Calculations on electron transport in orthorhombic NSbSr4Te (No. 63) with r²SCAN with spin–orbit coupling (remark: The undoped crystal's own electrons and holes change the coefficient by 10 μV/K or more up to 10¹⁸ per cm³ at 900 K, and the second set's often at heavier doping and lower temperature too. Those values hang on the gap, and on giving electrons and holes the same relaxation time. r2SCAN usually makes a gap too narrow. HSE06 gives these bands a gap of 1.09 eV) yield a Seebeck coefficient at 300 K (doping 1e+18 per cm³) of -364 μV/K, a Seebeck coefficient at 300 K (doping 1e+19 per cm³) of -178 μV/K and a Seebeck coefficient at 300 K (doping 1e+20 per cm³) of -53 μV/K. Calculations on tetragonal GeO4Sn (No. 119) with SCAN+rVV10 yield a volume of 11.9 Å³/atom. With DFT-r2SCAN, we obtain for SrCaPtZn (Amm2) a states at the Fermi level of 0.56 per eV per atom. Calculations on electron transport in Suzuki-type Br8Li6Mg (No. 225) with r²SCAN with spin–orbit coupling yield a highest power factor over relaxation time (300 K) of 2.4 ×10¹⁰ W/(m K² s), a highest power factor over relaxation time (600 K) of 6.7 ×10¹⁰ W/(m K² s) and a highest power factor over relaxation time (900 K) of 12 ×10¹⁰ W/(m K² s). With r²SCAN+rVV10, we obtain for K3Li2Ag4Sb3S12 (I-4) a volume of 24.2 Å³/atom. Calculations on triclinic F6O2SbV (No. 2) with r²SCAN+rVV10 yield a mean electron mass of 17.00 m_e. With r²SCAN with HSE06 band edges, we obtain for Li vacancy in Li4WO5 (P-1) (site 1f at 0.5 0 0.5, in the growth that favours it most) a formation energy with Fermi level in mid gap of 0.70 eV. With DFT-HSE06, we obtain for La_Sr in orthorhombic GeMgSr (No. 62) (remark: further charges may be stable) a transition level above valence band (+1/0) of 0.39 eV and a transition level below conduction band (+1/0) of 0.00 eV. Calculations on monoclinic Mg8PtRh2 (No. 12) with DFT-r2SCAN yield a colour CIELAB (L*) of 80, a colour CIELAB (a*) of 3, a colour CIELAB (b*) of 1 and a colour CIELAB (C*) of 3. Calculations on tetragonal O4SiW (No. 141) (no spin) with r²SCAN+U yield a computed band gap of 1.19 eV. Calculations on tetragonal AlAuCu2Se4 (No. 121) with DFT-r2SCAN yield a unscreened plasma energy of free electrons of 2.94 eV, a lowest plasmon of 1.93 eV, a width of clear window above plasmon of 1.10 eV, a sunlight absorbed by an opaque piece of 55 %, a daylight through a 10 nm film of 92 % and a width of hyperbolic range of 0.00 eV. With DFT-r2SCAN, we obtain for hexagonal Bi2Sc6V (No. 189) an energy of formation of -0.43 eV/atom.